Calculated properties

compound & space group & method & result \\
\hline
AsGa & - & PET-OMAD-S+D3(BJ) (machine-learned potential) & unit cell volume (8 atoms) 176.0 Å³; volume per atom 22.00 Å³ \\
BaBi$_2$Ca$_4$O$_2$ & Pmm2, No. 25 & MACE-MPA-0 (machine-learned potential) & unit cell volume 247.1 Å³; number of formula units Z 1 \\
AlCaMgSn$_2$ & I$\bar{4}$m2, No. 119 & r2SCAN & unit cell volume (Z = 2) 258.4 Å³ \\
In2O3 & R-3 & PET-OMat-S (machine-learned potential) & unit cell volume (hexagonal axes, 30 atoms) 422.5 Å³; volume per atom 14.08 Å³ \\
ordered Hf$_{0.5}$Zr$_{0.5}$O$_2$ & P$\bar{4}$m2, No. 115 & r2SCAN & unit cell volume (6 atoms) 67.18 Å³ \\
CoKO$_2$ & R$\bar{3}$m, No. 166 & r²SCAN+rVV10 & unit cell volume (hexagonal axes, Z = 3) 130.3 Å³ \\
LiNaO & Pnma, No. 62 & PBEsol & unit cell volume (Z = 4) 119.0 Å³; volume per atom 9.920 Å³ \\
O$_6$Pb$_2$SnTi & Pmm2, No. 25 & PBEsol & unit cell volume 131.5 Å³; number of atoms in the cell 10; volume per atom 13.15 Å³ \\
Be$_3$CoTi$_4$ & R$\bar{3}$m, No. 166 & r2SCAN & unit cell volume (hexagonal axes, Z = 3) 308.9 Å³ \\
Ag$_2$O$_4$Tl & I4$_1$/a, No. 88 & MACE-MPA-0 (machine-learned potential) & unit cell volume 373.8 Å³; number of formula units Z 4 \\
Bi$_2$ClLuO$_4$ & P4/mmm, No. 123 & PBEsol & unit cell volume 128.6 Å³; number of atoms in the cell 8 \\
Ge$_5$K$_2$Ni$_3$O$_{14}$ & P$\bar{1}$, No. 2 & r²SCAN+U & unit cell volume 307.0 Å³; number of atoms in the cell 24; volume per atom 12.79 Å³ \\
Ca$_2$Ni & P$\bar{1}$, No. 2 & r2SCAN & unit cell volume (Z = 2) 174.1 Å³; volume per atom 29.02 Å³ \\
Ag$_2$F$_8$Zn$_3$ & C2/m, No. 12 & r2SCAN & unit cell volume 360.4 Å³; number of formula units Z 2 \\
C15 Cr$_2$Zr & Fd$\bar{3}$m, No. 227 & HSE06 & unit cell volume 352.6 Å³; number of formula units Z 8 \\
ordered Mg$_{0.75}$Zn$_{0.25}$O & P4/mmm, No. 123 & revPBE+U & unit cell volume 77.72 Å³; number of atoms in the cell 8 \\